Calculated properties

the aluminum vanadium oxide AlVO3 in R3c, #161 was studied in r²SCAN+U, where its net magnetization equals 0.4 μB per atom.
the sodium chromium iridium sulfide Na2CrIr2S6 in C2/m, #12 was studied in r²SCAN, where its net magnetization equals 0.2 μB per atom.
intermetallic Co4Cu5Ni in P2/m, #10 was studied in GGA-PBEsol, where its net magnetization equals 0.7 μB per atom.
the rubidium gadolinium sulfide RbGdS2 in R-3m, #166 was studied in r²SCAN+rVV10, where its net magnetization equals 0.0 μB per atom.
Ti4Re3 in I4/mmm was studied in GGA-PBEsol, where its net magnetization equals 0.0 μB per atom.
Within r²SCAN, TiCrSi in P-62m is found to have a net magnetization of 0.4 μB per atom.
the titanium ruthenium boride TiRu3B2 in C2/m, #12 was studied in r²SCAN, where its net magnetization equals 0.0 μB per atom.
Al4ZrCN4 in R3m was studied in r²SCAN, where its net magnetization equals 0.0 μB per atom.
CuSnSbO6 in P42nm, #102 was studied in r²SCAN, where its net magnetization equals 0.0 μB per atom.
As measured, unstrained Fe3Ge (cubic, Pm-3m) has a saturation moment per atom of 1.65 μB. L12 Fe3Ge (+2% strain along [001], no Poisson relaxation) was studied in LDA, where its net magnetization equals 1.5 μB per atom.
Mo3Pt12Al in P4/mmm (on the lattice of Cr3Pt12Al) was studied in HSE, where its net magnetization equals 0.3 μB per atom.
Within r²SCAN+rVV10, Sr2CaBi2Cu2O8 in Ccc2 is found to have a net magnetization of 0.0 μB per atom.